Simulation summary

DFT (r2SCAN) run on HfCd (P4/nmm) finished: density = 11.38 g/cm³, energy above competing phases = -25 meV/atom, states at Fermi level = 0.47 per eV per atom
DFT (r2SCAN) run on B20 NiSi (P2_13), Al at the Ni position (AlNi), 25% Al doping finished: density of states within about 0.4 eV of the Fermi level = 0.370 states/eV per atom
DFT-PBE run on NiBe3 (Pm-3m), (221) surface, no spin finished: surface energy = 2.27 J/m²
DFT (r2SCAN) run on BaIr2B2 (Fddd) finished: formation energy = -0.61 eV per atom
DFT (LDA) run on ScY2AlN4 (Cmmm), on the lattice of ScIn2AlN4 finished: lowest optical phonon at the zone centre (negative if imaginary) = -257.8 cm⁻¹
DFT (r2SCAN) run on Mg3Rh2B10 (Cmmm) finished: formation energy = -0.19 eV per atom
PET-MAD, harmonic (on a structure that the potential relaxed and DFT didn't) run on KBa2Nb3O10 (I-4m2) finished: lowest optical phonon at Γ (negative if imaginary) by a learned potential = 40 cm⁻¹, highest phonon at Γ without the LO shift by a learned potential = 952 cm⁻¹, lowest phonon among the waves that double the cell (negative if imaginary) by a learned potential = -22 cm⁻¹, most imaginary phonon (negative, or 0 if there is none) by a learned potential = -22 cm⁻¹, top of the phonon spectrum by a learned potential = 952 cm⁻¹
MEAM (force field) run on Ni3Al4 (C2/m), +1% strain along the [010] axis, no transverse cell relaxation (remark: doubtful: it relaxed to a cell whose proportions differ from the given one's by over 8%) finished: energy relative to the unstrained cell = 0.716 meV/atom, uniaxial stress, positive in tension = 1.641 GPa
DD-r2SCANH run on B2O3 (R3) finished: calculated band gap = 12.16 eV; vs lab value: B2O3 (amorphous): optical gap 7.2 eV
r2SCAN+rVV10 run on CaBi2SnI4 (P-3m1) finished: density = 5.64 g/cm³, energy above competing phases = 32 meV/atom, cohesive energy = 2.93 eV/atom
DFT (r2SCAN) run on CrSeI (Pmmn), start: r²SCAN finished: band gap of the r2SCAN run from which G0W0 starts = 0.41 eV
rev-vdW-DF2 run on GaSb, free-standing 2D crystal, two monolayers in the same orientation, antimony above antimony finished: density of states within about 0.2 eV of the Fermi level = 0.422 states/eV per atom, binding energy of the two layers = 0.394 J/m²
DFT-PBEsol run on B3N2As (I-4m2), -0.8% biaxial strain parallel to (001) finished: strain normal to the (001) plane = 0.396 %
r2SCAN+U run on LiCo2AlO4 (Pmn2_1) finished: formation energy = -2.12 eV per atom
GW (G0W0 from LDA) run on rhombohedral BaTiO3 (R3m), at 7.5 GPa finished: calculated smallest direct gap = 3.563 eV; vs lab value: BaTiO3 (P4mm) at ambient pressure: smallest direct gap 3.05 eV (298 K, optical absorption)
RPBE run on CuPdPtS3 (Imm2), compare: mixture finished: volume in RPBE = 19.32 Å³ per atom, formation energy in RPBE = -0.271 eV per atom